First-principles data

Within PBEsol, stannite-type Cu2ZnSnS4 is found to have a lowest optical phonon at the zone centre (negative if imaginary) of 73.25 cm⁻¹.

MgHf3O4 (Pm-3m) was studied in MACE-MPA-0 (machine-learned potential), where its lowest optical phonon at the zone centre (negative if imaginary) equals -87.14 cm⁻¹.